Calculated properties

Compound & Symmetry & Method & Remark & Result & experiment \\
\hline
BaSr2O3 & Cmcm & r2SCAN & - & mass density 5.510 g/cm³; mean nearest-neighbour (NN) spacing 2.557 Å; unit cell dimension a 10.96 Å; unit-cell edge length b 6.261 Å; unit cell dimension c 6.333 Å; average bond length from Ba to its 6 closest atoms 2.694 Å & - \\
monoclinic BNH & P2₁/c, No. 14 & r²SCAN+rVV10 & - & mass density 1.62 g/cm³; decomposition energy (negative if stable) 99 meV per atom; atomization energy per atom 5.32 eV atom⁻¹ & - \\
non-crystalline Al₀.₅Si₀.₅O₁.₂₇₃N₀.₃₁₈ & - & a learned potential & - & ρ 2.701 g/cm³; number density of atoms 80.506 atoms/nm³; mean coordination of the cations 4.146 & - \\
non-crystalline Ge₂₁Se₇₉ & - & r²SCAN+rVV10 & a learned potential made the glass & ρ 4.18 g/cm³ & - \\
Hf3C2N & P-3m1 & r2SCAN & - & mass density 12.99 g/cm³; decomposition energy (negative if stable) 7 meV per atom; atomization energy per atom 7.94 eV atom⁻¹; electronic DOS g(E_F) 0.15 per eV per atom & - \\
trigonal TiZr₂C₃ & P-3m1, No. 164 & r2SCAN & - & mass density 6.09 g/cm³; decomposition energy (negative if stable) 56 meV per atom; atomization energy per atom 7.42 eV atom⁻¹; electronic DOS g(E_F) 0.13 per eV per atom & - \\
monoclinic WNbTe₅ & P2₁/m, No. 11 & r²SCAN+rVV10 & - & mass density 7.864 g/cm³; mean nearest-neighbour (NN) spacing 2.775 Å; unit cell dimension a 10.29 Å; unit-cell edge length b 3.660 Å; unit cell dimension c 10.96 Å; interaxial angle β in the conventional cell 110.7 degrees & - \\
monoclinic Mn₂SiP₄O₁₄ & C2/c, No. 15 & r²SCAN+U & - & mass density 3.07 g/cm³; decomposition energy (negative if stable) 0 meV per atom & - \\
non-crystalline 78.7ZrO₂·6.7Al₂O₃·5.6Nb₂O₅·9SiO₂ & - & r²SCAN+rVV10 & a learned potential made the glass & ρ 5.002 g/cm³; tensile modulus 125.662 GPa; average cation coordination 5.980; average nearest-neighbor bond length 2.062 Å; formation energy E_f -3.455 eV atom⁻¹ & - \\
hexagonal PtSr₆Sb₂ & P-62m, No. 189 & r²SCAN+rVV10 & - & mass density 5.12 g/cm³ & - \\
tetragonal Ru₄Ba₄As₃P & I4mm, No. 107 & r2SCAN & - & mass density 5.816 g/cm³; mean nearest-neighbour (NN) spacing 2.691 Å; unit cell dimension a 5.888 Å; unit cell dimension c 19.92 Å; average bond length from P to its 4 closest atoms 2.320 Å; average bond length from As to its 4 closest atoms 2.442 Å & - \\
triclinic SbTe₂F₆ & P-1, No. 2 & r²SCAN+rVV10 & - & mass density 4.90 g/cm³; decomposition energy (negative if stable) 54 meV per atom; atomization energy per atom 3.47 eV atom⁻¹ & - \\
CsVN2 & Cmce & r2SCAN & - & mass density 4.28 g/cm³; decomposition energy (negative if stable) 21 meV per atom; atomization energy per atom 4.67 eV atom⁻¹ & - \\
tetragonal ErSF & P4/nmm, No. 129 & r²SCAN+rVV10 & - & mass density 7.83 g/cm³; decomposition energy (negative if stable) -29 meV per atom & density = 7.63 g/cm³ (tetragonal PbFCl type, X-ray density) \\
non-crystalline Si₀.₉Sr₀.₁O₁.₀₅₁N₀.₅₆₆ & - & a learned potential & - & ρ 2.822 g/cm³; number density of atoms 75.666 atoms/nm³; mean coordination of the cations 4.301 & - \\
orthorhombic Ni₂Nb₅B₅ & Cmcm, No. 63 & r2SCAN & - & mass density 7.88 g/cm³; decomposition energy (negative if stable) 23 meV per atom; atomization energy per atom 6.75 eV atom⁻¹; electronic DOS g(E_F) 0.43 per eV per atom & - \\